Simulation summary

Q: What does r2SCAN+rVV10 give for Ca4YSe5 (I4/mmm)?
A: The energy above hull is 9 meV/atom, the cohesive energy is 4.94 eV/atom, the states at Fermi level is 0.16 per eV per atom, the unenhanced Sommerfeld coefficient is 3.9 mJ/(mol K²) and the density is 4.25 g/cm³.

Q: What does DFT-r2SCAN give for HfTi4In5 (P4/mmm)?
A: The energy above hull is 7 meV/atom, the cohesive energy is 3.96 eV/atom, the states at Fermi level is 0.50 per eV per atom, the unenhanced Sommerfeld coefficient is 11.7 mJ/(mol K²), the density is 7.97 g/cm³ and the formation energy with spin-orbit coupling is -0.259 eV/atom.

Task: estimate the DFT-r2SCAN result for Ca2AgZn4Ge3 (P-4m2).
Answer: energy above hull 24 meV/atom, cohesive energy 2.83 eV/atom, states at Fermi level 0.25 per eV per atom, unenhanced Sommerfeld coefficient 5.9 mJ/(mol K²) and density 5.83 g/cm³

Task: estimate the DFT-r2SCAN result for HfPt2Cu (Pmmn).
Answer: energy above hull 0.0 meV/atom, cohesive energy 6.33 eV/atom, states at Fermi level 0.37 per eV per atom, unenhanced Sommerfeld coefficient 3.44 mJ/(mol K²), density 16.94 g/cm³ and formation energy with spin-orbit coupling -0.904 eV/atom

Task: estimate the DFT-r2SCAN result for Ba4SrIr (C2/c).
Answer: energy above hull 34 meV/atom, cohesive energy 3.00 eV/atom, states at Fermi level 0.87 per eV per atom, unenhanced Sommerfeld coefficient 12.24 mJ/(mol K²), density 4.32 g/cm³ and formation energy with spin-orbit coupling -0.134 eV/atom

Q: What does DFT-r2SCAN give for BiCoSe2 (R-3m)?
A: The energy above hull is 69 meV/atom, the cohesive energy is 3.29 eV/atom, the states at Fermi level is 0.16 per eV per atom, the unenhanced Sommerfeld coefficient is 1.52 mJ/(mol K²), the density is 7.84 g/cm³ and the formation energy with spin-orbit coupling is -0.266 eV/atom.

Q: What does DFT-r2SCAN give for LiYSn (Pnma)?
A: The energy above hull is 0.0 meV/atom, the cohesive energy is 3.76 eV/atom, the states at Fermi level is 0.17 per eV per atom, the unenhanced Sommerfeld coefficient is 1.20 mJ/(mol K²), the density is 5.11 g/cm³ and the formation energy with spin-orbit coupling is -0.774 eV/atom.

Q: What does DFT-r2SCAN give for Y2MgSn2 (Immm)?
A: The energy above hull is 82 meV/atom, the cohesive energy is 3.96 eV/atom, the states at Fermi level is 0.52 per eV per atom, the unenhanced Sommerfeld coefficient is 6.15 mJ/(mol K²), the density is 5.49 g/cm³ and the formation energy with spin-orbit coupling is -0.668 eV/atom.

Task: estimate the DFT-r2SCAN result for HfRuRhZn (Pmmm).
Answer: energy above hull 48 meV/atom, cohesive energy 5.54 eV/atom, states at Fermi level 0.45 per eV per atom, unenhanced Sommerfeld coefficient 4.20 mJ/(mol K²), density 12.38 g/cm³ and formation energy with spin-orbit coupling -0.651 eV/atom

Task: estimate the DFT-r2SCAN result for PuPdGa (P63/mmc).
Answer: energy above hull 35 meV/atom, cohesive energy 4.09 eV/atom, states at Fermi level 0.55 per eV per atom, unenhanced Sommerfeld coefficient 3.90 mJ/(mol K²), density 11.57 g/cm³ and formation energy with spin-orbit coupling -0.695 eV/atom

Q: What does DFT-r2SCAN give for Mn2Co2NiPtAl2 (P-4m2)?
A: The energy above hull is 8 meV/atom, the cohesive energy is 4.78 eV/atom, the states at Fermi level is 0.21 per eV per atom, the unenhanced Sommerfeld coefficient is 4.00 mJ/(mol K²), the density is 8.88 g/cm³ and the formation energy with spin-orbit coupling is -0.593 eV/atom.

Q: What does DFT-r2SCAN give for TiCu5Zn4 (P4/mmm)?
A: The energy above hull is 31 meV/atom, the cohesive energy is 3.12 eV/atom, the states at Fermi level is 0.36 per eV per atom, the unenhanced Sommerfeld coefficient is 8.5 mJ/(mol K²) and the density is 8.13 g/cm³.

Q: What does DFT-r2SCAN give for ScHf2Sb (Cmcm)?
A: The energy above hull is 0.0 meV/atom, the cohesive energy is 5.43 eV/atom, the states at Fermi level is 0.76 per eV per atom, the unenhanced Sommerfeld coefficient is 7.12 mJ/(mol K²), the density is 9.47 g/cm³ and the formation energy with spin-orbit coupling is -0.599 eV/atom.

Q: What does DFT-r2SCAN give for TiCo2Zn (Fm-3m)?
A: The energy above hull is 0.0 meV/atom, the cohesive energy is 4.19 eV/atom, the states at Fermi level is 0.44 per eV per atom, the unenhanced Sommerfeld coefficient is 4.20 mJ/(mol K²) and the density is 7.86 g/cm³.

Task: estimate the DFT-r2SCAN result for Co2Te5 (C2/c).
Answer: energy above hull 53 meV/atom, cohesive energy 3.06 eV/atom, states at Fermi level 0.36 per eV per atom, unenhanced Sommerfeld coefficient 5.88 mJ/(mol K²), density 7.70 g/cm³ and formation energy with spin-orbit coupling -0.087 eV/atom

Task: estimate the DFT-r2SCAN result for MgGa12Al6 (R-3).
Answer: energy above hull 106 meV/atom, cohesive energy 2.94 eV/atom, states at Fermi level 0.37 per eV per atom, unenhanced Sommerfeld coefficient 16.5 mJ/(mol K²) and density 5.24 g/cm³

Q: What does DFT-r2SCAN give for Sr2IrPt3As4 (P-4m2)?
A: The energy above hull is 130 meV/atom, the cohesive energy is 4.69 eV/atom, the states at Fermi level is 0.66 per eV per atom, the unenhanced Sommerfeld coefficient is 15.5 mJ/(mol K²), the density is 10.55 g/cm³ and the formation energy with spin-orbit coupling is -0.750 eV/atom.

Q: What does DFT-r2SCAN give for Ba4Zn3Ge5 (P-6m2)?
A: The energy above hull is 33 meV/atom, the cohesive energy is 3.24 eV/atom, the states at Fermi level is 0.24 per eV per atom, the unenhanced Sommerfeld coefficient is 6.8 mJ/(mol K²) and the density is 5.51 g/cm³.

Task: estimate the DFT-r2SCAN result for Pd3AgTe (P21/m).
Answer: energy above hull 34 meV/atom, cohesive energy 3.69 eV/atom, states at Fermi level 0.35 per eV per atom, unenhanced Sommerfeld coefficient 4.15 mJ/(mol K²), density 10.73 g/cm³ and formation energy with spin-orbit coupling -0.193 eV/atom

Q: What does DFT-r2SCAN give for Mg2AgSn (P21/m)?
A: The energy above hull is 75 meV/atom, the cohesive energy is 2.52 eV/atom, the states at Fermi level is 0.26 per eV per atom, the unenhanced Sommerfeld coefficient is 2.48 mJ/(mol K²), the density is 5.37 g/cm³ and the formation energy with spin-orbit coupling is -0.135 eV/atom.

Task: estimate the DFT-r2SCAN result for Ca4Rh9Ga5 (R-3m).
Answer: energy above hull 0.0 meV/atom, cohesive energy 4.66 eV/atom, states at Fermi level 0.54 per eV per atom, unenhanced Sommerfeld coefficient 22.9 mJ/(mol K²) and density 7.68 g/cm³

Q: What does DFT-r2SCAN give for Sc3Ag (Imma)?
A: The energy above hull is 16 meV/atom, the cohesive energy is 3.87 eV/atom, the states at Fermi level is 0.35 per eV per atom, the unenhanced Sommerfeld coefficient is 3.28 mJ/(mol K²) and the density is 4.53 g/cm³.

Task: estimate the DFT-r2SCAN result for MgPt5Al2 (I4/mmm).
Answer: energy above hull 5 meV/atom, cohesive energy 5.58 eV/atom, states at Fermi level 0.27 per eV per atom, unenhanced Sommerfeld coefficient 5.12 mJ/(mol K²), density 14.76 g/cm³ and formation energy with spin-orbit coupling -0.885 eV/atom

Q: What does DFT-r2SCAN give for Ba4Al3Ge5 (P-6m2)?
A: The energy above hull is 34 meV/atom, the cohesive energy is 3.76 eV/atom, the states at Fermi level is 0.41 per eV per atom, the unenhanced Sommerfeld coefficient is 11.6 mJ/(mol K²) and the density is 4.85 g/cm³.